Calculated properties

## Ag2HgSnTeSe3 (Cm)
r²SCAN+rVV10 results
Sn 5p electron count per atom (filled states): 2.1
Te 5s electron count per atom (filled states): 1.8
mean energy of the filled tellurium 5s states measured from the Fermi level: -11.46 eV
Te 5p electron count per atom (filled states): 4.6
mean energy of the filled tellurium 5p states measured from the Fermi level: -2.72 eV
Se 4p electron count per atom (filled states): 4.7

## monoclinic TmNd₂Na₃Te₆ (C2/m)
r²SCAN+rVV10 results
Nd 5d electron count per atom (filled states): 1.9
Tm 5d electron count per atom (filled states): 1.8
Te 5s electron count per atom (filled states): 1.7
Te 5s-band center vs. VBM (occupied states): -10.18 eV
Te 5p electron count per atom (filled states): 4.8
Te 5p-band center vs. VBM (occupied states): -1.75 eV

## orthorhombic In₃Ag₉Sr₂ (Cmcm)
r2SCAN results
Ag 4d electron count per atom (filled states): 9.8
mean energy of the filled silver 4d states measured from the Fermi level: -4.98 eV
In 5s electron count per atom (filled states): 1.5
mean energy of the filled indium 5s states measured from the Fermi level: -5.82 eV
In 5p electron count per atom (filled states): 2.9
mean energy of the filled indium 5p states measured from the Fermi level: -2.45 eV

## Hf4VBi2 (I4/mcm)
r2SCAN results
Hf 5d electron count per atom (filled states): 3.0
mean energy of the filled hafnium 5d states measured from the Fermi level: -1.63 eV
V 3d electron count per atom (filled states): 3.9
mean energy of the filled vanadium 3d states measured from the Fermi level: -1.32 eV
Bi 6s electron count per atom (filled states): 1.7
mean energy of the filled bismuth 6s states measured from the Fermi level: -10.98 eV